Computed values

According to PET-OMat-S (machine-learned potential), Ti2Pd3 (Cmcm) has a cell volume of 314.4 Å³ and a number of atoms in the cell of 20. At the AM05 level, HfPbGe2O8 (C2/m) shows a cell volume of 274.7 Å³ and a number of formula units Z of 2. At the DFT (LDA) level, Co3Ni4Al4 (P3m1) shows a cell volume (11 atoms) of 125.0 Å³. At the DFT-r2SCAN level, GeSi2O6 (C2/c) shows a cell volume (Z = 4) of 390.9 Å³. At the DFT-PBE level, TaBiP2O10 (Pm) shows a cell volume (14 atoms) of 193.0 Å³ and a volume per atom of 13.78 Å³. At the DFT-PBEsol level, Pd7Sb (Fm-3m) shows a cell volume of 484.7 Å³ and a number of formula units Z of 4. According to r2SCAN+U, Gd7Mo7O30 (R-3) has a cell volume (hexagonal axes) of 1618 Å³ and a number of atoms in the cell of 132. According to optB88-vdW, Zn2MoO4(TeO3) (P21) has a cell volume (Z = 2) of 316.4 Å³.